Simulation summary

the RPA on formation and cohesion (on r²SCAN's orbitals) predicts that ScZr3N (Pm-3m, No. 221) (remark: from hcp Zr) has a formation energy by the RPA of -0.726 eV per atom.